GaScN2 in R-3m, no. 166 by PBEsol → cell volume V (hexagonal axes) 123.6 Å³, number of formula units Z 3
NaAgLi2S2 in P-4m2 by SevenNet-0 (machine-learned potential) → volume of the unit cell 114.9 Å³, number of atoms in the cell 6, volume per atom 19.15 Å³
Lu2SSeH2 in P-3m1, no. 164 by r²SCAN → volume of the unit cell (6 atoms) 89.00 Å³, volume per atom 14.83 Å³
C10Br8N2 in P21/c, no. 14 by rVV10 → cell volume V (40 atoms) 807.5 Å³
ZrTe in P4/nmm, no. 129 by r2SCAN+rVV10 → cell volume V 101.2 Å³, number of formula units Z 2, volume per atom 25.29 Å³
Ni2PdIrSi2 in P4mm, no. 99 by OFR2 → unit-cell volume (6 atoms) 73.68 Å³
ordered Hf0.5Ti0.5O2 in Pmn21, no. 31 by PBEsol → unit cell volume 222.3 Å³, number of atoms in the cell 12, volume per atom 18.53 Å³
ordered Zn0.5Hg0.5Te in P-4m2, no. 115 by Stillinger-Weber (force field) → unit cell volume (4 atoms) 123.7 Å³
Co3Pt3Cu2 in R3m by EAM (force field) → cell volume V (hexagonal axes) 307.4 Å³, number of atoms in the cell 24, volume per atom 12.81 Å³
Ni5Mn in Cmmm, no. 65 by r²SCAN → volume of the conventional unit cell 131.5 Å³, number of formula units Z 2, volume per atom 10.96 Å³
Zn6HgCdTe8 in P3m1, no. 156 by r²SCAN → unit cell volume 483.1 Å³, number of formula units Z 1
Lu6CN2 in C2/m, no. 12 by PBEsol → conventional cell volume 334.5 Å³, number of formula units Z 2
Pd3YAs2 in P-3m1, no. 164 by r²SCAN → cell volume V (6 atoms) 105.2 Å³
tetragonal Ni3P by r2SCAN-L → cell volume V 349.1 Å³, number of formula units Z 8, volume per atom 10.91 Å³
Cu21Si2Ge in Immm by HSE06 → unit cell volume 578.9 Å³, number of formula units Z 2
In2TlKI8 in I-4m2, no. 119 by r2SCAN+rVV10 → volume of the unit cell (24 atoms) 1172 Å³
Ba4SiSb4 in P42/nmc, no. 137 by r²SCAN → unit cell volume 715.7 Å³, number of atoms in the cell 18
ZrPtZn in P-62m by BEEF-vdW → unit cell volume (9 atoms) 160.8 Å³, volume per atom 17.87 Å³
Lu2SrO4 in Pnma, no. 62 by r²SCAN → unit-cell volume 389.2 Å³, number of formula units Z 4, volume per atom 13.90 Å³
LuRuO4 in Cm by r²SCAN → volume of the unit cell (24 atoms) 283.4 Å³, volume per atom 11.81 Å³
Al2GeO5 in C2/c by r²SCAN → unit cell volume (Z = 4) 288.3 Å³, volume per atom 9.010 Å³
face-centered cubic Sn by rVV10 → unit cell volume 116.7 Å³, number of atoms in the cell 4
NaMo3O9 in P6/mmm by PBE → cell volume 182.7 Å³, number of atoms in the cell 13
Tl2SnSeS in R3m by r2SCAN+rVV10 → unit cell volume (hexagonal axes, Z = 3) 426.6 Å³